Ta₅Co in Cmmm, No. 65 by r²SCAN -> unsigned on-site spin magnetic moment (Co, w/ SOC) 1.48 μB, total spin moment M_spin with spin–orbit coupling (SOC) 0.76 μB per formula unit
Tl₂Cu₃RhF₁₂ in C2/m, No. 12 by r²SCAN -> unsigned on-site spin magnetic moment (Rh, w/ SOC) 0.36 μB, total spin moment M_spin with spin–orbit coupling (SOC) 1.89 μB per formula unit
Mn₂PtAl in I4̄m2, No. 119 by r²SCAN -> unsigned on-site spin magnetic moment (Mn, w/ SOC) 3.69 μB
BaMnCm₂S₅ in I4/mcm, No. 140 by r²SCAN -> unsigned on-site spin magnetic moment (Mn, w/ SOC) 3.98 μB, Cm-site μ_spin magnitude (incl. SO coupling) 6.50 μB
KPdHfF₇ in Pnna, No. 52 by r²SCAN -> unsigned on-site spin magnetic moment (Pd, w/ SOC) 1.43 μB
BaSrYWO₆ in P1̄, No. 2 by r2SCAN+U -> unsigned on-site spin magnetic moment (W, w/ SOC) 0.41 μB
Sr₂CrPuO₆ in P1̄, No. 2 by r2SCAN+U -> unsigned on-site spin magnetic moment (Cr, w/ SOC) 2.40 μB, unsigned on-site spin magnetic moment (Pu, w/ SOC) 2.60 μB
NaCeSn in P6₃/mmc, No. 194 by r²SCAN -> unsigned on-site spin magnetic moment (Ce, w/ SOC) 1.02 μB
PaU₂O₆ in Immm, No. 71 by r2SCAN+U -> unsigned on-site spin magnetic moment (U, w/ SOC) 1.87 μB
La₃YbCu₂O₈ in P4mm, No. 99 by r²SCAN -> unsigned on-site spin magnetic moment (Yb, w/ SOC) 0.83 μB, unsigned on-site spin magnetic moment (Cu, w/ SOC) 0.48 μB
TlAuUS₃ in Cmcm, No. 63 by r2SCAN+rVV10 -> unsigned on-site spin magnetic moment (U, w/ SOC) 1.77 μB
KCePo2 in R-3m by r2SCAN+rVV10 -> unsigned on-site spin magnetic moment (Ce, w/ SOC) 1.06 μB
Li2WCl6 in R-3 by r2SCAN+U+rVV10 -> unsigned on-site spin magnetic moment (W, w/ SOC) 1.23 μB
RbCeTeS in R3m, No. 160 by r2SCAN+rVV10 -> unsigned on-site spin magnetic moment (Ce, w/ SOC) 1.00 μB
Ba₃Ta₂VO₉ in P3̄m1, No. 164 by r2SCAN+U -> unsigned on-site spin magnetic moment (V, w/ SOC) 2.10 μB
KCoI₃ in P6₃/mmc, No. 194 by r2SCAN+U+rVV10 -> unsigned on-site spin magnetic moment (Co, w/ SOC) 2.61 μB
Ni₂Mn₃Sb(PO₄)₆ in P1, No. 1 by r2SCAN+U -> unsigned on-site spin magnetic moment (Ni, w/ SOC) 1.75 μB, unsigned on-site spin magnetic moment (Mn, w/ SOC) 3.29 μB, total spin moment M_spin with spin–orbit coupling (SOC) 4.00 μB per formula unit
Sr₂MnCrCmO₇ in I4mm, No. 107 by r2SCAN+U -> unsigned on-site spin magnetic moment (Mn, w/ SOC) 2.85 μB, unsigned on-site spin magnetic moment (Cr, w/ SOC) 2.16 μB, Cm-site μ_spin magnitude (incl. SO coupling) 6.46 μB, total spin moment M_spin with spin–orbit coupling (SOC) 7.39 μB per formula unit
Pa₂AsON in P3m1, No. 156 by r²SCAN -> unsigned on-site spin magnetic moment (Pa, w/ SOC) 0.18 μB
Cu₂AmO₂(PO₄)₂ in C2/m, No. 12 by r²SCAN -> unsigned on-site spin magnetic moment (Cu, w/ SOC) 0.69 μB, unsigned on-site spin magnetic moment (Am, w/ SOC) 2.46 μB
Tl2YPaSe4 in P2/m by r2SCAN+rVV10 -> unsigned on-site spin magnetic moment (Pa, w/ SOC) 1.16 μB
Ti2Ta in P-1 by r²SCAN -> unsigned on-site spin magnetic moment (Ti, w/ SOC) 0.34 μB, total spin moment M_spin with spin–orbit coupling (SOC) 0.07 μB per formula unit
La₂NiPt₄Sn₃ in P4̄m2, No. 115 by r²SCAN -> unsigned on-site spin magnetic moment (Ni, w/ SOC) 0.40 μB, total spin moment M_spin with spin–orbit coupling (SOC) 0.47 μB per formula unit
GdSb₂O₄Cl in P4/mmm, No. 123 by r²SCAN -> unsigned on-site spin magnetic moment (Gd, w/ SOC) 6.85 μB
PdPt₂Au in R3̄m, No. 166 by r²SCAN -> unsigned on-site spin magnetic moment (Pd, w/ SOC) 0.21 μB, unsigned on-site spin magnetic moment (Pt, w/ SOC) 0.09 μB, total spin moment M_spin with spin–orbit coupling (SOC) 0.38 μB per formula unit
Y₅CoTe₄ in I4/m, No. 87 by r2SCAN+rVV10 -> unsigned on-site spin magnetic moment (Co, w/ SOC) 0.97 μB
In₃UBr₆ in P2₁/c, No. 14 by r2SCAN+U -> unsigned on-site spin magnetic moment (U, w/ SOC) 2.67 μB, total spin moment M_spin with spin–orbit coupling (SOC) 2.90 μB per formula unit
HfMnGa₅ in P4/mmm, No. 123 by r²SCAN -> unsigned on-site spin magnetic moment (Mn, w/ SOC) 2.55 μB
Rb₃Mn₂I₂Cl₅ in I4/mmm, No. 139 by r2SCAN+U+rVV10 -> unsigned on-site spin magnetic moment (Mn, w/ SOC) 4.47 μB
RbTl₂RuF₆ in Pmmn, No. 59 by r²SCAN -> unsigned on-site spin magnetic moment (Ru, w/ SOC) 0.64 μB
Yb₂Ge₂O₇ pyrochlore by r²SCAN -> unsigned on-site spin magnetic moment (Yb, w/ SOC) 0.84 μB, total spin moment M_spin with spin–orbit coupling (SOC) 1.84 μB per formula unit
Cr3Rh3Ir2 in Immm by r²SCAN -> unsigned on-site spin magnetic moment (Cr, w/ SOC) 2.75 μB, unsigned on-site spin magnetic moment (Ir, w/ SOC) 0.40 μB, total spin moment M_spin with spin–orbit coupling (SOC) 1.86 μB per formula unit